Compound	Space group	Method	Result
c-Zr3N4	I-43d	HSE06	cell volume 306.0 Å³; number of atoms in the cell 28
triclinic BiF4	P1, #1	PET-MAD-S 1.6+D3(BJ) (machine-learned potential)	cell volume (Z = 2) 145.5 Å³; volume per atom 14.55 Å³
orthorhombic Sr2CdAs2	Cmc21, #36	HSE06+D3	cell volume (Z = 4) 544.0 Å³
tetragonal SrC2	-	HSE06	cell volume (6 atoms) 114.6 Å³
In3GaAs3Sb	P4/mmm	PBEsol	cell volume 185.3 Å³; number of atoms in the cell 8
tetragonal ordered MoGe0.5Si1.5	P4/mmm, #123	PBEsol	cell volume 163.8 Å³; number of atoms in the cell 12
Al8P5As2Sb	R3m	PBEsol	cell volume (hexagonal axes) 1056 Å³; number of atoms in the cell 48
trigonal HgAlSI	P3m1, #156	PBEsol	cell volume (4 atoms) 114.8 Å³; volume per atom 28.70 Å³